We ran r2SCAN on SrYMg2Ni8 (R3m) and found that its log moment slope with log volume is 1.64 and its hydrostatic bulk modulus is 116 GPa.